r2SCAN meta-GGA predicts that AlInN<sub>5</sub>Sc<sub>3</sub> (Cm) has a unit-cell volume (20 atoms) of 220.8 Å³ and a volume per atom of 11.04 Å³.
r2SCAN+D3(BJ) gives MgNSc<sub>2</sub>Ti (P4/mmm) a volume of the conventional unit cell (5 atoms) of 83.52 Å³ and a volume per atom of 16.70 Å³.